r2SCAN gives GaNiCo₅Fe₃Si₂ (Pmn2₁, no. 31) a cell volume V of 269.3 Å³ and a number of formula units Z of 2. PBEsol predicts that VSiC₂ (R3m, no. 160) has a cell volume V (hexagonal axes) of 130.4 Å³, a number of formula units Z of 3 and a volume per atom of 10.86 Å³. r2SCAN gives CuFeHfSc (P4mm, no. 99) a cell volume (4 atoms) of 65.44 Å³. LDA gives Ga₂IrNi₂ (Immm, no. 71) a cell volume (40 atoms) of 483.2 Å³. r²SCAN+rVV10 predicts that GaNbO4 (I-4) has a unit cell volume of 283.1 Å³ and a number of atoms in the cell of 12. PBE predicts that Gadox (Gd₂O₂S) has a unit-cell volume of 86.74 Å³ and a number of atoms in the cell of 5. r2SCAN predicts that Cr3Si-type V₃Ge has a volume of the unit cell (Z = 2) of 106.2 Å³. PBEsol gives Ga₆InN₃As₄ (R3m, no. 160) a unit cell volume (hexagonal axes, Z = 3) of 763.7 Å³. PBEsol predicts that Ag2Al (Cmc21) has a cell volume (Z = 4) of 198.2 Å³. r²SCAN+rVV10 gives Ti3Cu3Sb4 (P3m1) a unit cell volume of 1563 Å³ and a number of atoms in the cell of 80. r2SCAN gives NpBaLi₂F₈ (C2, no. 5) a conventional cell volume of 337.0 Å³ and a number of atoms in the cell of 24. PBE predicts that Tm2FeGa6Bi2 (P4/mmm) has a volume of the conventional unit cell of 231.0 Å³ and a number of atoms in the cell of 11. rev-vdW-DF2 predicts that MgBaPF (P4/nmm, no. 129) has a cell volume of 180.9 Å³ and a number of atoms in the cell of 8. GFN1-xTB (tight binding) predicts that Si₆C₅Sn (P3m1, no. 156) has a unit cell volume of 163.8 Å³ and a number of formula units Z of 1. PET-OMat-S (machine-learned potential) predicts that InCuAgSc (F4̄3m, no. 216) has a volume of the unit cell of 289.9 Å³ and a number of formula units Z of 4. r²SCAN+rVV10 predicts that PdAsP (Cc, no. 9) has a unit cell volume (12 atoms) of 217.7 Å³.